{"formula": "K6Si2H5S4F", "sg": "P1", "xc": "DFT-HSE06", "magnetic moment per formula unit [μB]": 0.00}
{"formula": "CuMoBa2N", "sg": "P4/mmm", "xc": "DFT-HSE06", "remark": "another spin order may be lower", "magnetic moment per formula unit [μB]": 2.03}
{"formula": "CrMnRb2O4", "sg": "Pc", "xc": "DFT-r2SCAN", "magnetic moment per formula unit [μB]": 3.00}
{"formula": "Cr2Rb2O7", "sg": "C2/c", "xc": "DFT-r2SCAN", "magnetic moment per formula unit [μB]": 0.00}